BiScGeTe4 (R3m, rhombohedral) | r2SCAN+rVV10 | exfoliation energy 23.8 meV/Å² | exfoliation energy without the dispersion term 9.4 meV/Å²